r2SCAN gives In2 Pd2 Ti1 (Pmmn, No. 59) a formation enthalpy of -0.5 eV atom⁻¹.

r2SCAN gives Nb12In3Si (Pmmm) a R(450 nm) of 55 %, a R(550 nm) of 56 %, a R(633 nm) of 58 % and a R(650 nm) of 58 %.

PBEsol+DMFT gives Vac_{Cr}^{×} in Cr1 Fe3 Nb2 (R-3m, No. 166) (24-atom cell) a largest lasting magnetic moment of any d shell in the paramagnetic regime of 0.680 μB and a max. instantaneous d moment of 2.028 μB.

r²SCAN+U gives CoCr3P6Te2O24 (P1) a C44 of 28.4 GPa, a C55 of 49.8 GPa, a C66 of 51.8 GPa, a C14 of -5.2 GPa, a C15 of 12.8 GPa and a C16 of 1.8 GPa.